Calculated properties

| compound | symmetry | method | result |
|---|---|---|---|
| Zr₆In₂C₃Bi₄ | C2/m, No. 12 | r2SCAN | unit cell volume 659.7 Å³; number of atoms in the cell 30 |
| gold indium germanide (Au₆InGe) | I4/mmm, No. 139 | PBEsol | conventional cell volume (Z = 2) 288.7 Å³ |
| magnesium rhodium nitride (MgRhN) | P4₂/mmc, No. 131 | HISS | conventional cell volume 78.41 Å³; number of atoms in the cell 6 |
| Hf₆CO₂ | P3̄1m, No. 162 | mBEEF | unit cell volume (Z = 1) 136.3 Å³ |
| Ba₂Pd₃PtTl₂In₂ | Pm, No. 6 | r2SCAN | volume of the conventional unit cell 253.2 Å³; number of atoms in the cell 10 |
| copper mercury aluminum telluride (CuHg₂AlTe₄) | I4̄2m, No. 121 | r2SCAN+rVV10 | cell volume V (Z = 2) 491.0 Å³ |
| AgSbS | C2/m, No. 12 | HSEsol | conventional cell volume (12 atoms) 282.6 Å³; volume per atom 23.55 Å³ |
| body-centered cubic gold | - | AM05 | cell volume V (2 atoms) 34.17 Å³ |
| Sc-Ni-Pd-Pt compound ScNiPd₄Pt₈ | P1̄, No. 2 | r2SCAN | unit cell volume (Z = 1) 212.0 Å³ |
| strontium titanium tin oxide (Sr₂TiSnO₆) | C2/m, No. 12 | r2SCAN | unit-cell volume (20 atoms) 251.6 Å³ |
| hcp indium | P6₃/mmc, No. 194 | PET-MAD-S 1.6 (machine-learned potential) | volume of the unit cell 52.26 Å³; number of atoms in the cell 2 |
| nickel trialuminide | P2₁/m, No. 11 | PBEsol | conventional cell volume (Z = 2) 113.4 Å³; volume per atom 14.18 Å³ |